DFT results

crystal, space group, system, method, remark, result
Pb2AlTaO6, Fm-3m, at 4.5 GPa, HSE06, -, lowest zone-center optical phonon frequency (negative if imaginary) 40.49 cm⁻¹
InP, F-43m, "S migration by the interstitial mechanism, zinc-blende, charge 0", HSE06, -, migration barrier for 3D diffusion 0.97 eV
BaSbTl, Cmc2_1, -, LDA, -, calculated band gap 0.75 eV
La4RuZn2, C2/m, -, r2SCAN, -, lanthanum 5d occupation number per atom 2.4; centroid of the occupied La 5d PDOS (E_F = 0) -1.48 eV; lanthanum 4f occupation number per atom 0.2; centroid of the occupied La 4f PDOS (E_F = 0) -1.36 eV; ruthenium 4d occupation number per atom 7.3; centroid of the occupied Ru 4d PDOS (E_F = 0) -2.10 eV
Mg2Sc7, P-31m, -, r2SCAN, -, formation energy per atom 0.05 eV atom⁻¹
Pd2Ta5, I4/mmm, +3.6% [100] uniaxial strain, PET-MAD-S 1.6 (machine-learned potential), -, energy difference ΔE with respect to the unstrained lattice 2.748 meV/atom; axial stress under uniaxial loading (tensile positive) 1.361 GPa
Mg2PtSn, P6_3/mmc, -, r2SCAN, -, crystal density 7.721 g/cm3; nearest-neighbor distance averaged over all atoms 2.712 Å; lattice constant a 4.611 Å; lattice parameter c 8.466 Å; mean distance between the tin site and the 3 closest atoms 2.662 Å
β-Br8Nb3, -, -, r²SCAN+rVV10, -, splitting between the top valence band and the next same-spin band 0.70 eV
Eu2Mo3O12, C2/c, -, r2SCAN, -, saturation magnetization 0.59 T
MgO6Ti2Zn, R3, -, vdW-DF3-opt1, -, enthalpy of mixing ΔH_mix from the R-3 end members ZnTiO3 and MgTiO3 -2.383 meV/atom
Pd5Pt, P4/mmm, -, r2SCAN, without LO-TO splitting, maximum zone-center phonon frequency (no LO-TO splitting) 214 cm⁻¹
Nb2PtRuSn2, I-42d, -, r2SCAN, -, Bader volume averaged over Nb sites 15.7 Å3; Bader volume averaged over Ru sites 21.6 Å3; Bader volume averaged over Pt sites 24.7 Å3; Bader volume averaged over Sn sites 21.0 Å3
(100) Cl5PuRb2 surface, Pnma, "Cl-terminated, with Cl and 2 Rb beneath, from the bulk band edges", r²SCAN+rVV10, -, E_vac − E_VBM 4.58 eV
LaPt2PO, Cmcm, no spin, r²SCAN+rVV10, -, crystal density 11.28 g/cm3; cohesive energy (E_coh) 6.39 eV atom⁻¹; density of states at the Fermi level 0.331 per eV per atom
MnAlGe/ZnO(0001) metal-semiconductor junction, -, -, r²SCAN with HSE06 band edges, this method failed its lab check, electron barrier height -0.61 eV; hole barrier height 3.11 eV
CaH4C4O6, C2221, -, r2SCAN, -, position of the strongest Raman peak 3253 cm⁻¹; percent of the area under the Raman spectrum due to the strongest band 19; differential Raman cross section per unit volume of the strongest line 76 ×10⁻⁹ per cm per sr; Raman efficiency summed over all modes 400 ×10⁻⁹ per cm per sr; orientationally averaged clamped-ion permittivity 2.71